First-principles data

## LiTl2IrCl6 (space group P-3m1)
r2SCAN results
r2SCAN band gap without spin-orbit coupling: 2.16 eV

## Rb3Tl2AgCl6 (space group C2/m)
r2SCAN results
r2SCAN band gap without spin-orbit coupling: 3.82 eV

## CaCu2O4 (space group Pmna)
r2SCAN results
r2SCAN band gap without spin-orbit coupling: 1.16 eV

## Ba4OF6 (space group P4_2/nmc)
r2SCAN results
r2SCAN band gap without spin-orbit coupling: 3.99 eV

## Na3Ba3As2P (space group P-62m)
r2SCAN results
r2SCAN band gap without spin-orbit coupling: 1.20 eV

## H2S·2HF (space group P1)
r2SCAN results
r2SCAN band gap without spin-orbit coupling: 5.52 eV

## TlSrPO4 (space group P2_1/m)
r2SCAN results
r2SCAN band gap without spin-orbit coupling: 4.71 eV

## Ca3B2N4 (space group Immm)
r2SCAN results
r2SCAN band gap without spin-orbit coupling: 1.79 eV

## CsTl2AgCl4 (space group Cmcm)
r2SCAN results
r2SCAN band gap without spin-orbit coupling: 3.10 eV

## BaAu2GeTe2Se2 (space group C2)
r2SCAN results
r2SCAN band gap without spin-orbit coupling: 0.57 eV

## Hg2Cr2O8·H2O (space group C2/c)
r2SCAN results
r2SCAN band gap without spin-orbit coupling: 2.39 eV

## Ag3PO4 (space group C2/c)
r2SCAN results
r2SCAN band gap without spin-orbit coupling: 0.76 eV

## Rb2Sn2SeS2 (space group C2/m)
r2SCAN results
r2SCAN band gap without spin-orbit coupling: 0.66 eV

## Rb3Au3Bi2 (space group R-3m)
r2SCAN results
r2SCAN band gap without spin-orbit coupling: 1.16 eV

## PbLa2Br8 (space group C2/m)
r2SCAN results
r2SCAN band gap without spin-orbit coupling: 3.16 eV

## FrAlP2S7 (space group C2)
r2SCAN results
r2SCAN band gap without spin-orbit coupling: 2.96 eV

## C28H32CdN2O4P2S4 (space group P-1)
r2SCAN results
r2SCAN band gap without spin-orbit coupling: 2.06 eV

## PaOSeCl (space group R3m)
r2SCAN results
r2SCAN band gap without spin-orbit coupling: 1.46 eV

## CuCo4GaSe8 (space group F-43m)
r2SCAN results
r2SCAN band gap without spin-orbit coupling: 0.42 eV

## CsVH2Cl8 (space group C2/m)
r2SCAN results
r2SCAN band gap without spin-orbit coupling: 0.98 eV

## YAuGeTe3 (space group P2_1/m)
r2SCAN results
r2SCAN band gap without spin-orbit coupling: 0.57 eV

## SrMgP3O2N5 (space group P2_1/c)
r2SCAN results
r2SCAN band gap without spin-orbit coupling: 4.77 eV